With r2SCAN with HSE06 band edges, we obtain for a P-on-Si substitution in tetragonal Ag₂BeSiSe₄ (I4̄, no. 82) a PL FWHM (300 K, hole capture, initial charge 0) of 0.34 eV.

Calculations on As vacancy in Al8SbAs7 (F-43m) (site 24g at 0.5 0.25 0.25) with r2SCAN with HSE06 band edges yield a PL FWHM (300 K, hole capture, initial charge 0) of 0.34 eV.

Calculations on a P self-interstitial in chalcopyrite BeSiP₂ with r2SCAN with HSE06 band edges (remark: further charges may be stable) yield a PL FWHM (300 K, hole capture, initial charge -1) of 0.26 eV.

Calculations on Si on the Mg site in wurtz-stannite Cu₂MgSiS₄ with r2SCAN with HSE06 band edges (remark: further charges may be stable) yield a 300 K emission peak width (FWHM) for capture of a CBM electron by the +1 charge state of 0.43 eV.